* trigonal Ni₉Mg₃C₂P [P3̄m1]: r2SCAN meta-GGA unscreened plasma energy of the conduction electrons 2.88 eV, smallest eigenvalue of the unscreened plasma frequency tensor 2.51 eV, lowest plasmon excitation energy 16.99 eV, plasmonic quality factor −ε1/ε2 at 633 nm 0.38, solar absorptance αs (opaque) 43 %, T_vis of a 10 nm film 37 %
* orthorhombic Ru₃Mo [Pmm2]: r2SCAN meta-GGA unscreened plasma energy of the conduction electrons 6.81 eV, smallest eigenvalue of the unscreened plasma frequency tensor 6.18 eV, lowest plasmon excitation energy 11.11 eV, plasmonic quality factor −ε1/ε2 at 633 nm 0.00, solar absorptance αs (opaque) 30 %, T_vis of a 10 nm film 8 %
* Ca2Pt5Be4 [Fmmm]: r2SCAN meta-GGA unscreened plasma energy of the conduction electrons 4.10 eV, smallest eigenvalue of the unscreened plasma frequency tensor 2.17 eV, lowest plasmon excitation energy 13.25 eV, plasmonic quality factor −ε1/ε2 at 633 nm 0.67, solar absorptance αs (opaque) 35 %, T_vis of a 10 nm film 31 %
* tetragonal Bi₄AgPt₃Sr₂ [P4̄m2]: r2SCAN+rVV10 unscreened plasma energy of the conduction electrons 3.74 eV, smallest eigenvalue of the unscreened plasma frequency tensor 2.89 eV, lowest plasmon excitation energy 11.86 eV, plasmonic quality factor −ε1/ε2 at 633 nm 0.20, solar absorptance αs (opaque) 45 %, T_vis of a 10 nm film 39 %
* tetragonal CuPt₃Ca₂Si₄ [P4̄m2]: r2SCAN meta-GGA unscreened plasma energy of the conduction electrons 4.90 eV, smallest eigenvalue of the unscreened plasma frequency tensor 2.83 eV, lowest plasmon excitation energy 17.35 eV, plasmonic quality factor −ε1/ε2 at 633 nm 0.91, solar absorptance αs (opaque) 33 %, T_vis of a 10 nm film 40 %
* hexagonal NbTaTe₄ [P6̄m2]: r2SCAN+rVV10 unscreened plasma energy of the conduction electrons 1.73 eV, smallest eigenvalue of the unscreened plasma frequency tensor 0.84 eV, lowest plasmon excitation energy 0.47 eV, photon-energy span of the clear window above the plasmon 0.06 eV, solar absorptance αs (opaque) 65 %, T_vis of a 10 nm film 41 %
* BaCa4Mg [P4/mmm]: r2SCAN meta-GGA unscreened plasma energy of the conduction electrons 3.04 eV, smallest eigenvalue of the unscreened plasma frequency tensor 1.83 eV, lowest plasmon excitation energy 8.23 eV, plasmonic quality factor −ε1/ε2 at 633 nm 1.3, solar absorptance αs (opaque) 33 %, T_vis of a 10 nm film 57 %